r2SCAN run on NaFe2Al6Si3 [P6/mmm] finished: magnetic moment per atom = 0.0 μB/atom
rev-vdW-DF2 run on cesium tin fluoride (CsSnF₃) [R3m] finished: magnetic moment per atom = 0.0 μB/atom
HSE06+D3 run on CdSb2Po2Br4 [P3m1] finished: magnetic moment per atom = 0.0 μB/atom
LDA run on MoSe₃Y [P3m1], isolated sheet, 1-layer finished: magnetic moment per atom = 0.0 μB/atom
r2SCAN run on B₂Co₂Y [Fddd] finished: magnetic moment per atom = 0.0 μB/atom
r²SCAN+rVV10 run on Cu₂Pt₃S₄ [P2₁/c] finished: magnetic moment per atom = 0.0 μB/atom
r²SCAN+rVV10 run on LiLuO₂ [R-3m] finished: magnetic moment per atom = 0.0 μB/atom
r2SCAN run on CuLuO₂ [R-3m] finished: magnetic moment per atom = 0.0 μB/atom
r²SCAN+rVV10 run on F₆LaNaTl₂ [C2/c] finished: magnetic moment per atom = 0.0 μB/atom
PBE run on B₂Ir₃Sc [P6/mmm] finished: magnetic moment per atom = 0.1 μB/atom
r2SCAN run on Ac2V2O3Te2 [I4/mmm] finished: magnetic moment per atom = 0.0 μB/atom
r2SCAN run on BaIrPaRh [Pmmn] finished: magnetic moment per atom = 0.0 μB/atom
r2SCAN run on HgO₃Si [Pnma] finished: magnetic moment per atom = 0.0 μB/atom
r²SCAN+U run on manganese metavanadate (MnV₂O₆) [C2] finished: magnetic moment per atom = 0.0 μB/atom
r²SCAN+rVV10 run on Ag₃I₆Sb [R3] finished: magnetic moment per atom = 0.0 μB/atom
r2SCAN run on CuRaSe₃Y [Cmcm] finished: magnetic moment per atom = 0.0 μB/atom
optB86b-vdW run on BrCl₂InRb₂ [P4/nmm] finished: magnetic moment per atom = 0.0 μB/atom
PBE run on Fe2P-type hafnium oxide finished: magnetic moment per atom = 0.0 μB/atom
RPBE run on γ′-Fe₃NPd finished: magnetic moment per atom = 1.7 μB/atom
r²SCAN+rVV10 run on FePS₄ [I222] finished: magnetic moment per atom = 0.0 μB/atom
r²SCAN+U run on ClCoI [Cc] finished: magnetic moment per atom = 0.0 μB/atom
r2SCAN run on B₄ReW₃ [Amm2] finished: magnetic moment per atom = 0.0 μB/atom
r2SCAN run on O₇SbSm₃ [Cmcm] (remark: 4f moments left out) finished: magnetic moment per atom = 0.0 μB/atom
r2SCAN run on As₂Mg₂Mn [Ibam] finished: magnetic moment per atom = 0.0 μB/atom
r2SCAN run on Li2ThF6 [Fm-3m] finished: magnetic moment per atom = 0.0 μB/atom
r2SCAN run on AlC₂LiN₄ [Pbcn] finished: magnetic moment per atom = 0.0 μB/atom
r²SCAN+rVV10 run on BaF₄Hg₂Rb₂ [C2/m] finished: magnetic moment per atom = 0.0 μB/atom
PBE run on CaRuSi [P4/nmm] finished: magnetic moment per atom = 0.0 μB/atom
r²SCAN+U+rVV10 run on F₇NaV₂ [Imma] finished: magnetic moment per atom = 0.4 μB/atom
optB88-vdW run on Al2SeS [R3m] finished: magnetic moment per atom = 0.0 μB/atom
r²SCAN+rVV10 run on Cs₂HgS₂ [C2/m] finished: magnetic moment per atom = 0.0 μB/atom
r2SCAN run on CaH₁₁La₃ [Pm-3m] finished: magnetic moment per atom = 0.0 μB/atom